First-principles data

When Sr2BaO3(103) surface in No. 71 (terminated by Sr2BaO3 over Sr2BaO3) is calculated with DFT-r2SCAN, the surface formation energy is 0.52 J m-2.
We ran r2SCAN+D3(BJ) on SnY2C(11-20) surface in No. 166 (film thickness 5.4 Å) and found that its surface formation energy is 1.54 J m-2.
We ran DFT-r2SCAN on InTi2N(11-20) surface in No. 194 (film thickness 7.6 Å) and found that its surface formation energy is 1.88 J m-2.
When the (110) surface of PrTi2Al20 in Fd-3m (ending in half a plane of TiAl over 2 Al) is calculated with DFT-r2SCAN, the surface formation energy is 1.39 J m-2.
When O-AlNbTi2(041) surface is calculated with DFT-r2SCAN, the surface formation energy is 2.21 J m-2.
When Cr22Cd7S40(20-1) surface in No. 5 is calculated with DFT-r2SCAN, the surface formation energy is 0.85 J m-2.
When the (120) surface of Ba(OH)2·H2O in Pmc21 (ending in H over H and Ba) is calculated with r2SCAN+rVV10, the surface formation energy is 0.55 J m-2.
We ran DFT-r2SCAN on PdYSi2(001) surface in No. 62 (terminated by Si over Y) and found that its surface formation energy is 1.37 J m-2.
We ran DFT-r2SCAN on the (110) surface of HgHf2Zr3Ta2O16 in P1 and found that its surface formation energy is 1.22 J m-2.
When the (110) surface of SrTe in I-43m is calculated with r2SCAN+rVV10 (remark: perhaps lowered by a distortion), the surface formation energy is 0.49 J m-2.
We ran optB88-vdW on the (100) surface of K5HBr4 in I4/mmm (9.2 Å film) (remark: doubtful: it includes the strain energy of another functional's geometry) and found that its surface formation energy is 0.36 J m-2.
We ran DFT-r2SCAN on Cu2NdO4(011) surface in No. 15 (remark: may be polar) and found that its surface formation energy is 1.51 J m-2.
We ran r2SCAN+rVV10 on Cd4HgTe5(11-23) surface in No. 160 and found that its surface formation energy is 0.40 J m-2.
When BiLuSrBaO6(311) surface in No. 216 is calculated with DFT-r2SCAN, the surface formation energy is 1.09 J m-2.
We ran DFT-r2SCAN on the (10-11) surface of alpha-Si3N4 in P31c (remark: may be polar) and found that its surface formation energy is 3.01 J m-2. In experiments on Si3N4 (phase not stated), the mean surface energy is 1.8 J/m² (clean powder).
When Cu5Au2Pd4(100) surface in No. 12 (film thickness 12.8 Å) is calculated with DFT (LDA) (remark: doubtful: it includes the strain energy of another functional's geometry), the surface formation energy is 2.23 J m-2.
We ran r2SCAN+rVV10 on wurtzite-derived zinc titanium nitride(120) surface and found that its surface formation energy is 1.97 J m-2.
We ran DFT-r2SCAN on CoFe4SiB2(112) surface in No. 140 and found that its surface formation energy is 2.24 J m-2.
When lead bismuth niobate(101) surface in No. 139 is calculated with DFT-r2SCAN (remark: perhaps lowered by a distortion), the surface formation energy is 0.73 J m-2.
We ran DFT-r2SCAN on SnK2H6(331) surface in No. 225 and found that its surface formation energy is 0.08 J m-2.
When GaMg2SbN4(001) surface in No. 82 is calculated with DFT-r2SCAN (remark: may be polar), the surface formation energy is 1.91 J m-2.
We ran DFT-r2SCAN on the (01-12) surface of Nd3Dy3Pb2C2 in R-3m and found that its surface formation energy is 0.95 J m-2.
When the (331) surface of Ti4Zn2O in Fd-3m is calculated with DFT-r2SCAN, the surface formation energy is 2.03 J m-2.
When PtZnMgO4(110) surface in No. 74 (terminated by half a plane of Zn over 2 O) is calculated with DFT-r2SCAN, the surface formation energy is 1.68 J m-2.